r2SCAN meta-GGA run on La2ScPt4Ga3 in P-4m2 finished: Re(ε) at 633 nm = -1.3, imaginary permittivity ε″ at 633 nm = 13
r2SCAN meta-GGA run on orthorhombic Y4Ni3Zn in #25 finished: Re(ε) at 633 nm = -4.9, imaginary permittivity ε″ at 633 nm = 18
r²SCAN+rVV10 run on rhombohedral ordered YSb0.5P0.5 in #166 finished: Re(ε) at 633 nm = 6.7, imaginary permittivity ε″ at 633 nm = 9.7
r2SCAN meta-GGA run on cubic HfRhIrZn in #216 finished: Re(ε) at 633 nm = -5.6, imaginary permittivity ε″ at 633 nm = 18